Computed values

formula & symmetry & method & result \\
\hline
Au₂ZnGeS₄ & I4̄ & r2SCAN & unit cell volume 337.6 Å³; number of formula units Z 2 \\
TaAgAl & Imma & r2SCAN & unit cell volume (Z = 4) 195.1 Å³ \\
cubic cadmium indium sulfide & - & MS2 & unit cell volume 1294 Å³; number of formula units Z 8 \\
trigonal TiRu$_{3}$Al$_{2}$ & P$\bar{3}$m1 & PET-OMat-S (machine-learned potential) & unit cell volume 83.63 Å³; number of atoms in the cell 6 \\
monoclinic C$_{13}$H$_{13}$NO$_{2}$ & Cc & r2SCAN+rVV10 & unit cell volume (Z = 4) 965.1 Å³ \\
cubic barium stannate & Pm$\bar{3}$m & r2SCAN, at 300 K with vibrations & unit cell volume 71.35 Å³; number of atoms in the cell 5; volume per atom 14.27 Å³ \\
AuMnSb & I-4m2 & PBEsol & unit cell volume 128.8 Å³; number of atoms in the cell 6 \\
rhombohedral Bi$_{3}$SbS$_{2}$Te$_{4}$ & R3m & r2SCAN+D3(BJ) & unit cell volume (hexagonal axes) 933.9 Å³; number of atoms in the cell 30; volume per atom 31.13 Å³ \\
Sc3Ti3FeBi2 & P-62m & PBEsol & unit cell volume (9 atoms) 180.9 Å³ \\
OsF6 & R-3 & r2SCAN+D3(BJ) & unit cell volume (hexagonal axes, 21 atoms) 285.0 Å³ \\
monoclinic LaTaO$_{4}$ (lanthanum tantalate) & P2/c & MACE-MPA-0 (machine-learned potential) & unit cell volume (Z = 2) 168.9 Å³; volume per atom 14.07 Å³ \\
orthorhombic SeOH$_{2}$ & Pca2$_{1}$ & HSE06+D3 & unit cell volume (Z = 4) 214.7 Å³; volume per atom 13.42 Å³ \\
rhombohedral Ni$_{2}$Cu$_{2}$Zn & R$\bar{3}$m & r2SCAN & unit cell volume (hexagonal axes, 15 atoms) 171.6 Å³ \\
cubic Cs$_{2}$TiBr$_{6}$ (cesium titanium bromide) & Fm$\bar{3}$m & r2SCAN & unit cell volume (36 atoms) 1269 Å³; volume per atom 35.24 Å³ \\
trigonal ordered In$_{0.5}$Al$_{0.5}$P & P3m1 & PBEsol & unit cell volume (4 atoms) 91.24 Å³ \\
monoclinic V$_{4}$Rh & C2/m & r2SCAN & unit cell volume 132.2 Å³; number of formula units Z 2; volume per atom 13.22 Å³ \\
SrWO4 & P2/c & PBEsol & unit cell volume 165.1 Å³; number of formula units Z 2; volume per atom 13.75 Å³ \\
green phase Gd211 & - & revPBE & unit cell volume (Z = 4) 534.6 Å³ \\
tetragonal ZnSiAs$_{2}$ (zinc silicon arsenide) & P$\bar{4}$m2 & r2SCAN & unit cell volume (Z = 1) 85.64 Å³; volume per atom 21.41 Å³ \\
hexagonal SrAg$_{5}$ & P6/mmm & r2SCAN+rVV10 & unit cell volume (6 atoms) 127.1 Å³ \\
tetragonal LaSc$_{2}$Zn & P4mm & N12 & unit cell volume 98.24 Å³; number of formula units Z 1 \\
orthorhombic KIO$_{3}$ (potassium iodate) & Pnma & r2SCAN & unit cell volume (20 atoms) 375.8 Å³; volume per atom 18.79 Å³ \\
HgSn2Se3 & I4/mmm & SCAN & unit cell volume 309.4 Å³; number of formula units Z 2 \\
tetragonal HfSiO$_{4}$ (hafnium silicate) & P$\bar{4}$2$_{1}$m & SevenNet-0 (machine-learned potential) & unit cell volume (12 atoms) 123.9 Å³; volume per atom 10.32 Å³ \\
Ti2Co3Al3 & P-4m2 & PET-OMat-S (machine-learned potential) & unit cell volume (Z = 1) 106.8 Å³ \\
tetragonal Ti$_{5}$Fe & P4/mmm & PBEsol & unit cell volume (6 atoms) 91.22 Å³ \\
cubic Ta$_{24}$Os$_{5}$Au$_{3}$ & Im$\bar{3}$ & r2SCAN & unit cell volume (Z = 2) 1101 Å³ \\
hexagonal V$_{4}$SnC$_{2}$Se & P$\bar{6}$m2 & r2SCAN & unit cell volume 103.1 Å³; number of formula units Z 1 \\
monoclinic Ca$_{2}$ErTaO$_{6}$ & Pc & r2SCAN & unit cell volume (Z = 2) 258.8 Å³ \\
tetragonal Al$_{2}$Te$_{3}$ (aluminum telluride) & I4$_{1}$md & CHGNet 0.3.0+D3(BJ) (machine-learned potential) & unit cell volume (Z = 4) 637.3 Å³ \\
orthorhombic Tl$_{2}$Mg$_{13}$Cd$_{4}$Te$_{18}$ & Pmm2 & r2SCAN & unit cell volume 1272 Å³; number of formula units Z 1; volume per atom 34.38 Å³ \\
fergusonite lutetium niobate & - & r2SCAN & unit cell volume 286.1 Å³; number of atoms in the cell 24; volume per atom 11.92 Å³ \\